Computed values

Within r²SCAN, In₄Pd₂MgLa in Amm2 is found to have a La 5d partial density of states at the Fermi level per eV per La atom of 0.69, a La 4f partial density of states at the Fermi level per eV per La atom of 0.095, a Pd 4d partial density of states at the Fermi level per eV per Pd atom of 0.13, an In 5s partial density of states at the Fermi level per eV per In atom of 0.065 and an In 5p partial density of states at the Fermi level per eV per In atom of 0.38.
Within RS-DDH, InGaBAlP4 in Pm (-1.2% uniaxial strain along [001]) is found to have a calculated lowest direct bandgap of 1.156 eV.